With r²SCAN, we obtain for BeN$_{2}$Si in P2$_{1}$/c a net moment of 0.00 μB/formula unit.

With vdW-DF-cx, we obtain for CaCl$_{2}$ in Fm$\bar{3}$m a net magnetic moment per formula unit of 0.00 μB.

With r2SCAN+rVV10, we obtain for Ge$_{2}$H$_{3}$NaO in P$\bar{3}$m1 a total magnetic moment per formula unit of 0.00 μB.

With GGA-PBE, we obtain for InTiAs2 in P3m1 (remark: another spin order may be lower) a magnetic moment of 0.81 μB per formula unit.

With GGA-PBEsol, we obtain for IrSr$_{2}$ in I4/mcm a total magnetic moment of 0.00 μB per formula unit.

With PW91, we obtain for Mn$_{3}$Si in Pm$\bar{3}$m a net magnetic moment of 5.23 μB/formula unit.

Calculations on Zn2SiS4 in I-4 with r2SCANh yield a magnetic moment of 0.00 μB per formula unit.

With r2SCAN+rVV10, we obtain for KNa2CuO2 in I4mm a magnetic moment of 0.00 μB/formula unit.

With mBEEF, we obtain for MnRuSn4 in I422 (remark: other calculations of this phase find no net moment) a net magnetic moment of 3.38 μB/formula unit.

Calculations on CsMgSbAs in I4/mmm with r2SCAN+rVV10 yield a magnetic moment per formula unit of 0.00 μB.

Calculations on BiTeY in Pnma with r2SCAN+rVV10 yield a net moment per formula unit of 0.00 μB.

Calculations on Hf$_{2}$N$_{8}$Ta$_{4}$Y in P2/m with r²SCAN yield a net moment of 0.00 μB per formula unit.

With r²SCAN, we obtain for La$_{2}$O$_{2}$Te in I4/mmm a total spin moment of 0.00 μB per formula unit.

With optB88-vdW, we obtain for C14 Mn$_{2}$Sc in P6$_{3}$/mmc (remark: in its own antiferromagnetic order) a magnetic moment per formula unit of 0.00 μB.

With vdW-DF-C09, we obtain for AgB$_{2}$Br$_{8}$Ni in P$\bar{3}$m1 (remark: another spin order may be lower) a magnetic moment of 1.00 μB per formula unit.

With r²SCAN, we obtain for hexagonal ReSe4W in P-6m2 (remark: another spin order may be lower) a magnetic moment of 1.00 μB per formula unit.

With PBE+U, we obtain for Mg$_{2}$MnO$_{8}$V$_{2}$ in C2/c (remark: another spin order may be lower) a total magnetic moment of 5.00 μB/formula unit.

With r²SCAN, we obtain for AcMnSiF in P4/nmm a net moment of 0.00 μB per formula unit.

With GGA-PBEsol, we obtain for GdBi2O4I in P4/mmm (remark: other calculations of this phase find no net moment) a magnetic moment of 7.00 μB/formula unit.

Calculations on CsPd3Bi2 in I4mm with r2SCAN+rVV10 yield a net magnetic moment of 0.00 μB per formula unit.

With r2SCAN+U, we obtain for Ca$_{8}$Cr$_{7}$F$_{40}$In in P$\bar{1}$ (remark: the magnetic order is undecided) a total magnetic moment per formula unit of 3.00 μB.

With r²SCAN, we obtain for zinc-blende CRu a total spin moment of 0.00 μB per formula unit.

Calculations on Al$_{2}$Ir$_{3}$Li$_{2}$Os$_{3}$Sn$_{3}$Ta$_{5}$ in C2 with r²SCAN yield a net magnetic moment of 0.00 μB per formula unit.

With r²SCAN, we obtain for Br$_{6}$Cd$_{3}$Li$_{6}$Mg$_{2}$Te$_{6}$Zn in Pm a total spin moment of 0.00 μB/formula unit.